crystal; space group; system; method; 50% thermal conductivity accumulation frequency at 100 nm grain size [cm^-1]; 90% thermal conductivity accumulation frequency at 100 nm grain size [cm^-1]
CdSnSbAs; I2₁2₁2₁, orthorhombic; T = 300 K; r2SCAN+rVV10; 41; 100